DFT results

HgZnO2 (Cmmm) by LDA → unit cell volume 233.7 Å³, number of atoms in the cell 16, volume per atom 14.61 Å³
lithium tantalate (P4/mbm) by LDA → unit cell volume 110.7 Å³, number of formula units Z 2